formula, symmetry, functional, result
Tl2PbNpF8, I-4m2, r2SCAN, spontaneous magnetization 0.16 T
SrCu2GaF8, P-1, r2SCAN, spontaneous magnetization 0.073 T; spin polarization of the density of states at the Fermi level -100 %
PuTa2O7, C2/m, r²SCAN+U, spontaneous magnetization 0.39 T
Sc4Co3Au, P4/mmm, r2SCAN, spontaneous magnetization 0.18 T; spin polarization of the density of states at the Fermi level 48 %